First-principles data

formula	space group	theory	result
Mg2Al2Se3Te2	P-3m1, no. 164	vdW-DF3-opt2	unit-cell volume 235.0 Å³; number of formula units Z 1
ZnTa2N4	Fd-3m	r2SCAN+D3(BJ)-ATM	unit-cell volume (Z = 8) 661.1 Å³
Ca2TiO4	P4122	r2SCAN	unit-cell volume 378.0 Å³; number of atoms in the cell 28; volume per atom 13.50 Å³
Hf4CuC2S	P-6m2, no. 187	r2SCAN	unit-cell volume (8 atoms) 121.1 Å³
Mn4FeCo10Ga5	R-3m, no. 166	r2SCAN	unit-cell volume (hexagonal axes) 691.8 Å³; number of atoms in the cell 60; volume per atom 11.53 Å³
Nb3AlC2	P63/mmc, no. 194	r2SCAN	unit-cell volume (12 atoms) 161.3 Å³
LiHfIrSi	F-43m, no. 216	PBEsol	unit-cell volume 229.5 Å³; number of atoms in the cell 16
rocksalt lead(II) selenide	Fm-3m, no. 225	B3LYP	unit-cell volume (Z = 4) 249.3 Å³